Computed values

| compound | theory | magnetic moment [μB/formula unit] |
|---|---|---|
| B2 RhFe | SCAN | 4.38 |